First-principles data

Within r2SCAN meta-GGA, Fr3LiF4 (No. 12) is found to have a Li–F nearest-neighbor distance of 1.88 Å and a Fr–F nearest-neighbor distance of 2.96 Å.
Tl2AcBiS4 (No. 10) was studied in r²SCAN+rVV10, where its number of 6d electrons per actinium atom in filled states equals 1.8, its number of 5f electrons per actinium atom in filled states equals 0.5, its centroid of the occupied Ac 5f PDOS (E_VBM = 0) equals -3.24 eV, its number of 3p electrons per sulfur atom in filled states equals 4.6 and its centroid of the occupied S 3p PDOS (E_VBM = 0) equals -2.19 eV.